Ba2SrWO6 (space group R-3)
functional: LDA
volume of the unit cell (hexagonal axes): 454.7 Å³
number of formula units Z: 3